Simulation summary

trigonal V5Mo4 (space group P-3m1); PET-OMat-S (machine-learned potential); formation energy per atom -0.11 eV/atom
tetragonal La8Ir5Cu (space group I-4); r2SCAN; ρ × λ (worst axis) 120 ×10⁻¹⁶ Ω m²